crystal  space group  case  theory  remark  result
YLiSSe  Cmm2  -  HSE06  -  softest optical mode frequency at q = 0 (negative if unstable) 38.95 cm⁻¹
Pb3Sn2Se2Te3  R3m  -  r2SCAN  -  softest optical mode frequency at q = 0 (negative if unstable) -31.00 cm⁻¹
intermetallic PdAu5  Cmmm  -  r2SCAN  -  softest optical mode frequency at q = 0 (negative if unstable) 66.57 cm⁻¹
MgLu3O (magnesium lutetium oxide)  Pmmm  -  HSE06  -  softest optical mode frequency at q = 0 (negative if unstable) 72.34 cm⁻¹
intermetallic Mo2RhNi  P4/mmm  -  PBEsol  -  softest optical mode frequency at q = 0 (negative if unstable) 144.4 cm⁻¹; basal-plane resistivity due to electron-phonon scattering at 300 K 13.21 uOhm cm; phonon-induced electrical resistivity in the c direction at 300 K 20.12 uOhm cm; electron-phonon coupling constant λ 0.486; average distance an electron travels between collisions at 300 K 7.181 nm
Na2CdSnCl6 (sodium cadmium tin chloride)  R3  -  HSE06  -  softest optical mode frequency at q = 0 (negative if unstable) 68.07 cm⁻¹
Be3HgS3Se  P3m1  -  SevenNet-0+D3(BJ) (machine-learned potential)  -  softest optical mode frequency at q = 0 (negative if unstable) 36.30 cm⁻¹
KAg3ZrSe4  P-43m  +0.8% uniaxial strain along [110]  PET-OMat-S (machine-learned potential)  -  softest optical mode frequency at q = 0 (negative if unstable) 38.26 cm⁻¹
Pb2Cd2S3Te  Cm  -  r2SCAN  doubtful: this method may have relaxed the cell to another structure than the given one  softest optical mode frequency at q = 0 (negative if unstable) 32.58 cm⁻¹
ordered NaSe0.75S0.25  P3m1  -  HSE06  -  softest optical mode frequency at q = 0 (negative if unstable) 43.97 cm⁻¹
HgZnTe2  I-42d  -  HSE06  -  softest optical mode frequency at q = 0 (negative if unstable) 30.71 cm⁻¹
intermetallic PdAl2  Fm-3m  [110], [001] shear strain component = +4.5%  HSE06  -  softest optical mode frequency at q = 0 (negative if unstable) 227.7 cm⁻¹
GeTe2  Fdd2  +3% (001) biaxial strain, out-of-plane dimension fixed  r2SCAN  -  softest optical mode frequency at q = 0 (negative if unstable) 11.06 cm⁻¹
HgPb2Br4 (mercury lead bromide)  C2/m  -  PET-OMAD-S (machine-learned potential)  -  softest optical mode frequency at q = 0 (negative if unstable) 15.78 cm⁻¹
BaSrBi2O2Se3  Cm  -  PBEsol  -  softest optical mode frequency at q = 0 (negative if unstable) 49.72 cm⁻¹
intermetallic K2Cu  P6/mmm  -  HSE06  -  softest optical mode frequency at q = 0 (negative if unstable) -52.79 cm⁻¹